DFT results

Task: estimate the GGA-PBEsol result for HfTi2S6 (C2/m).
Answer: calculated Eg 0.00 eV